Crystal & Symmetry & Functional & Remark & Result \\
\hline
KO$_{3}$Cl phase II & - & r²SCAN & doubtful & unit-cell edge length c 8.343 angstrom \\
LiTi$_{2}$Cl$_{6}$ & No. 5 & a study of an altermagnet's splitting in HSE06 (with r²SCAN+U+rVV10's k-mesh correction) & - & HSE06-calculated average altermagnetic (AM) splitting of opposite-spin bands 0.021 eV \\